| Crystal | Space group | Case | Theory | Remark | Result |
|---|---|---|---|---|---|
| MgCd<sub>4</sub>Te<sub>5</sub> | I-4m2, no. 119 | Cd antisite on the Te site (CdTe), Wyckoff site 2c, atomic coordinates 0, 0.5, 0.25 | r2SCAN+rVV10 with HSE06 band edges | further charges may be stable | ZPL energy for electron capture by the +1 charge state 0.94 eV; d<sub>FC</sub> (electron capture, initial charge state +1) 0.75 eV; avg. phonon energy (e⁻ capture at q = +1) 7 meV; lower-bound Huang-Rhys factor for capture of an electron by the defect with charge +1 102.1; classical ΔE<sub>b</sub> for nonradiative electron capture at charge +1 0.01 eV |
| AgCuZnSiTe4 | I-4 | Cr on Zn's site | r2SCAN+rVV10 with HSE06 band edges | further charges may be stable | zero-phonon line (ZPL) for hole capture at q = -1 0.70 eV; lattice reorganization energy λ (h⁺ capture, initial q = -1) 0.09 eV; emission peak energy for radiative hole capture in charge state -1 0.61 eV; emission FWHM at 300 K for hole capture in charge state -1 0.16 eV |
| Al2SbAs | I-42d | Sb vacancy | r2SCAN+rVV10 with HSE06 band edges | further charges may be stable | ZPL energy for electron capture by the 0 charge state 0.92 eV; d<sub>FC</sub> (electron capture, initial charge state 0) 0.47 eV; avg. phonon energy (e⁻ capture at q = 0) 21 meV; lower-bound Huang-Rhys factor for capture of an electron by the defect with charge 0 22.8; classical ΔE<sub>b</sub> for nonradiative electron capture at charge 0 0.11 eV; PL peak position for radiative electron capture by the 0 charge state 0.45 eV |
| CaCuN | P4<sub>2</sub>/mmc, no. 131 | N vacancy (VN) | r2SCAN with HSE06 band edges | - | zero-phonon line (ZPL) for hole capture at q = 0 1.20 eV; lattice reorganization energy λ (h⁺ capture, initial q = 0) 0.18 eV; average phonon energy for hole capture in charge state 0 40 meV; lower-bound estimate of the Huang–Rhys parameter S for hole trapping in charge state 0 4.6; crossing-point barrier for nonradiative multiphonon hole capture by the center in charge state 0 1.46 eV; emission peak energy for radiative hole capture in charge state 0 1.02 eV |
| LuBiO<sub>3</sub> | Pnma, no. 62 | Sn-on-Bi substitution (SnBi) | r2SCAN with HSE06 band edges | - | ZPL energy for electron capture by the 0 charge state 2.24 eV; d<sub>FC</sub> (electron capture, initial charge state 0) 1.05 eV; avg. phonon energy (e⁻ capture at q = 0) 52 meV; classical ΔE<sub>b</sub> for nonradiative electron capture at charge 0 0.33 eV; PL peak position for radiative electron capture by the 0 charge state 1.19 eV; spectral width of the emission at T = 300 K (e⁻ capture, initial q = 0) 0.63 eV |
| Re<sub>6</sub>Se<sub>7</sub>I<sub>4</sub> | R3c, no. 161 | F-on-I substitution (FI), site 18b, x/a = 0.07, y/b = 0.4, z/c = 0.95 | r2SCAN+rVV10 with HSE06 band edges | - | zero-phonon line (ZPL) for hole capture at q = -1 2.17 eV; lattice reorganization energy λ (h⁺ capture, initial q = -1) 0.42 eV; average phonon energy for hole capture in charge state -1 8 meV; lower-bound estimate of the Huang–Rhys parameter S for hole trapping in charge state -1 49.8; crossing-point barrier for nonradiative multiphonon hole capture by the center in charge state -1 1.80 eV; emission peak energy for radiative hole capture in charge state -1 1.74 eV |
| Ag<sub>4</sub>CdSi<sub>2</sub>S<sub>7</sub> | Cc, no. 9 | Co-on-Cd substitution (CoCd) | r2SCAN with HSE06 band edges | further charges may be stable | zero-phonon line (ZPL) for hole capture at q = -1 1.85 eV; lattice reorganization energy λ (h⁺ capture, initial q = -1) 0.29 eV; average phonon energy for hole capture in charge state -1 33 meV; lower-bound estimate of the Huang–Rhys parameter S for hole trapping in charge state -1 8.8; crossing-point barrier for nonradiative multiphonon hole capture by the center in charge state -1 2.06 eV; emission peak energy for radiative hole capture in charge state -1 1.56 eV |
| rock salt CaSe | Fm-3m, no. 225 | Se vacancy (VSe) | r2SCAN+rVV10 with HSE06 band edges | further charges may be stable | ZPL energy for electron capture by the +2 charge state 1.77 eV; d<sub>FC</sub> (electron capture, initial charge state +2) 0.44 eV; avg. phonon energy (e⁻ capture at q = +2) 25 meV; lower-bound Huang-Rhys factor for capture of an electron by the defect with charge +2 17.2; classical ΔE<sub>b</sub> for nonradiative electron capture at charge +2 1.02 eV; PL peak position for radiative electron capture by the +2 charge state 1.33 eV |
| C<sub>11</sub>H<sub>13</sub>ClN<sub>2</sub>O<sub>2</sub> | P2<sub>1</sub>, no. 4 | F-on-O substitution (FO), 2a (0.41, 0.21, 0.93) | r2SCAN+rVV10 with HSE06 band edges | - | ZPL energy for electron capture by the +1 charge state 2.98 eV |
| NaS2 | I-42d | N on S's site, site 16e at 0.12 0.65 0.65 | r2SCAN with HSE06 band edges | - | zero-phonon line (ZPL) for hole capture at q = -1 1.98 eV |
| h-BN | P6<sub>3</sub>/mmc, no. 194 | W-on-B substitution (WB) | DFT-HSE06 | - | zero-phonon line (ZPL) for hole capture at q = 0 3.02 eV; lattice reorganization energy λ (h⁺ capture, initial q = 0) 0.78 eV; average phonon energy for hole capture in charge state 0 97 meV; lower-bound estimate of the Huang–Rhys parameter S for hole trapping in charge state 0 8.0; crossing-point barrier for nonradiative multiphonon hole capture by the center in charge state 0 1.62 eV; emission peak energy for radiative hole capture in charge state 0 2.25 eV |
| xenotime YPO4 | I41/amd | S on O's site | r2SCAN with HSE06 band edges | further charges may be stable | ZPL energy for electron capture by the +2 charge state 6.28 eV; d<sub>FC</sub> (electron capture, initial charge state +2) 2.93 eV; avg. phonon energy (e⁻ capture at q = +2) 67 meV; lower-bound Huang-Rhys factor for capture of an electron by the defect with charge +2 43.9; classical ΔE<sub>b</sub> for nonradiative electron capture at charge +2 0.96 eV; PL peak position for radiative electron capture by the +2 charge state 3.35 eV |
| Mg<sub>4</sub>TiN<sub>4</sub> | P-1, no. 2 | Ti vacancy (VTi) | r2SCAN with HSE06 band edges | - | zero-phonon line (ZPL) for hole capture at q = +1 1.26 eV; lattice reorganization energy λ (h⁺ capture, initial q = +1) 0.72 eV; average phonon energy for hole capture in charge state +1 92 meV; lower-bound estimate of the Huang–Rhys parameter S for hole trapping in charge state +1 7.8; crossing-point barrier for nonradiative multiphonon hole capture by the center in charge state +1 0.10 eV |
| Bi2Se2S | Pnma | interstitial Se | r2SCAN+rVV10 with HSE06 band edges | - | zero-phonon line (ZPL) for hole capture at q = +1 0.84 eV; lattice reorganization energy λ (h⁺ capture, initial q = +1) 0.56 eV; average phonon energy for hole capture in charge state +1 9 meV; lower-bound estimate of the Huang–Rhys parameter S for hole trapping in charge state +1 60.9; crossing-point barrier for nonradiative multiphonon hole capture by the center in charge state +1 0.04 eV |
| ilmenite-type ZnTiO<sub>3</sub> | - | native Zn interstitial (Zn<sub>i</sub>) | r2SCAN with HSE06 band edges | further charges may be stable | zero-phonon line (ZPL) for hole capture at q = 0 3.88 eV; lattice reorganization energy λ (h⁺ capture, initial q = 0) 0.45 eV; average phonon energy for hole capture in charge state 0 63 meV; emission peak energy for radiative hole capture in charge state 0 3.43 eV |
| matlockite-type SrClF | P4/nmm | O on F's site | r2SCAN with HSE06 band edges | - | ZPL energy for electron capture by the 0 charge state 4.82 eV; d<sub>FC</sub> (electron capture, initial charge state 0) 1.46 eV; avg. phonon energy (e⁻ capture at q = 0) 26 meV; lower-bound Huang-Rhys factor for capture of an electron by the defect with charge 0 56.3; classical ΔE<sub>b</sub> for nonradiative electron capture at charge 0 1.92 eV; PL peak position for radiative electron capture by the 0 charge state 3.35 eV |
| K<sub>2</sub>Cd(SeO<sub>3</sub>)<sub>2</sub> | R-3m, no. 166 | H interstitial (H<sub>i</sub>) | r2SCAN with HSE06 band edges | further charges may be stable | zero-phonon line (ZPL) for hole capture at q = -1 3.31 eV; lattice reorganization energy λ (h⁺ capture, initial q = -1) 1.16 eV; average phonon energy for hole capture in charge state -1 59 meV; crossing-point barrier for nonradiative multiphonon hole capture by the center in charge state -1 1.00 eV; emission peak energy for radiative hole capture in charge state -1 2.16 eV; emission FWHM at 300 K for hole capture in charge state -1 0.68 eV |
| stannite Cu<sub>2</sub>CdSnS<sub>4</sub> | - | Sb-on-Sn substitution (SbSn) | r2SCAN with HSE06 band edges | - | zero-phonon line (ZPL) for hole capture at q = 0 0.71 eV; lattice reorganization energy λ (h⁺ capture, initial q = 0) 0.21 eV; average phonon energy for hole capture in charge state 0 29 meV; lower-bound estimate of the Huang–Rhys parameter S for hole trapping in charge state 0 7.2; crossing-point barrier for nonradiative multiphonon hole capture by the center in charge state 0 0.30 eV; emission peak energy for radiative hole capture in charge state 0 0.50 eV |
| CuAu-type InGaP<sub>2</sub> | - | In vacancy (VIn) | r2SCAN with HSE06 band edges | - | ZPL energy for electron capture by the -1 charge state 1.01 eV; d<sub>FC</sub> (electron capture, initial charge state -1) 0.20 eV; avg. phonon energy (e⁻ capture at q = -1) 21 meV; PL peak position for radiative electron capture by the -1 charge state 0.81 eV |
| InSbO<sub>4</sub> | P2<sub>1</sub>/c, no. 14 | Pm-on-In substitution (PmIn) | r2SCAN with HSE06 band edges | - | ZPL energy for electron capture by the +1 charge state 2.17 eV; d<sub>FC</sub> (electron capture, initial charge state +1) 1.07 eV; avg. phonon energy (e⁻ capture at q = +1) 51 meV; classical ΔE<sub>b</sub> for nonradiative electron capture at charge +1 0.28 eV; PL peak position for radiative electron capture by the +1 charge state 1.10 eV; spectral width of the emission at T = 300 K (e⁻ capture, initial q = +1) 0.63 eV |
| Pd(NO3)2 | P21/c | F on O's site, site 4e at 0.03 0.19 0.21 | r2SCAN+rVV10 with HSE06 band edges | further charges may be stable | zero-phonon line (ZPL) for hole capture at q = -1 2.01 eV; lattice reorganization energy λ (h⁺ capture, initial q = -1) 0.43 eV; emission peak energy for radiative hole capture in charge state -1 1.58 eV |
| CaY<sub>2</sub>S<sub>4</sub> | Pnma, no. 62 | Ca vacancy (VCa) | r2SCAN with HSE06 band edges | further charges may be stable | ZPL energy for electron capture by the +2 charge state 1.49 eV; classical ΔE<sub>b</sub> for nonradiative electron capture at charge +2 0.01 eV |
| Sr<sub>2</sub>V<sub>2</sub>O<sub>7</sub> | C2/m, no. 12 | W-on-vanadium substitution (W<sub>V</sub>) | r2SCAN with HSE06 band edges | - | zero-phonon line (ZPL) for hole capture at q = 0 3.81 eV; lattice reorganization energy λ (h⁺ capture, initial q = 0) 1.09 eV; average phonon energy for hole capture in charge state 0 76 meV; crossing-point barrier for nonradiative multiphonon hole capture by the center in charge state 0 1.69 eV; emission peak energy for radiative hole capture in charge state 0 2.71 eV; emission FWHM at 300 K for hole capture in charge state 0 0.72 eV |
| Ge<sub>7</sub>Si<sub>25</sub> | P1, no. 1 | H interstitial (H<sub>i</sub>) | r2SCAN with HSE06 band edges | - | ZPL energy for electron capture by the 0 charge state 0.80 eV; d<sub>FC</sub> (electron capture, initial charge state 0) 0.87 eV |